Computed values

Calculations on tetragonal Ru3 Sc4 Si1 (space group P4/mmm) with DFT-r2SCAN yield a bulk modulus of 137 GPa.